First-principles data

Task: estimate the r²SCAN+rVV10 result for Sc3Te4 (R3m).
Answer: shear modulus μ 18 GPa and Young's modulus (Y) 46 GPa

Q: What does r²SCAN+U give for weberite CrF7Na2Ni?
A: The shear modulus μ is 37.4 GPa, the Young's modulus (Y) is 94.8 GPa, the ν is 0.27, the ρ is 3.55 g/cm3, the bulk modulus of elasticity is 67.5 GPa and the Ranganathan–Ostoja-Starzewski anisotropy index is 0.16.

Task: estimate the r²SCAN result for Li24Nb7O32V (R3m).
Answer: shear modulus μ 65 GPa and Young's modulus (Y) 160 GPa

Task: estimate the r²SCAN result for CuPd2Ti2 (Cmcm) (ISPIN = 1).
Answer: shear modulus μ 52.3 GPa and Young's modulus (Y) 141 GPa

Task: estimate the r²SCAN result for AlNiTa (Cmcm).
Answer: shear modulus μ 126 GPa and Young's modulus (Y) 313 GPa

Q: What does r²SCAN give for Ta2W3Sb2 (I4/mmm)?
A: The shear modulus μ is 39 GPa and the Young's modulus (Y) is 103 GPa.

Q: What does r²SCAN give for warwickite BGaMgO4?
A: The shear modulus μ is 81.8 GPa, the Young's modulus (Y) is 210 GPa, the ν is 0.29, the ρ is 4.27 g/cm3, the bulk modulus of elasticity is 162 GPa and the Ranganathan–Ostoja-Starzewski anisotropy index is 0.77.

Task: estimate the r²SCAN result for Ba2In4Sr3 (P-3m1).
Answer: shear modulus μ 9.2 GPa, Young's modulus (Y) 24.5 GPa, ν 0.32, ρ 4.82 g/cm3, bulk modulus of elasticity 22.5 GPa and Ranganathan–Ostoja-Starzewski anisotropy index 3.2

Q: What does r²SCAN give for Al9Co2Eu (P6/mmm)?
A: The shear modulus μ is 65.8 GPa, the Young's modulus (Y) is 160 GPa, the ν is 0.21, the ρ is 4.14 g/cm3, the bulk modulus of elasticity is 92.3 GPa and the Ranganathan–Ostoja-Starzewski anisotropy index is 0.12.

Q: What does r²SCAN give for GeSY (I4/mmm)?
A: The shear modulus μ is 56.2 GPa, the Young's modulus (Y) is 139 GPa, the ν is 0.23, the ρ is 5.11 g/cm3, the bulk modulus of elasticity is 85.6 GPa and the Ranganathan–Ostoja-Starzewski anisotropy index is 0.56.

Q: What does r²SCAN give for AsBaO6V (P21/c)?
A: The shear modulus μ is 30.9 GPa, the Young's modulus (Y) is 79.9 GPa, the ν is 0.29, the ρ is 4.56 g/cm3, the bulk modulus of elasticity is 60.0 GPa and the Ranganathan–Ostoja-Starzewski anisotropy index is 0.97.

Q: What does r²SCAN+U give for O24Ti5V14 (P-3m1)?
A: The shear modulus μ is 71 GPa and the Young's modulus (Y) is 188 GPa.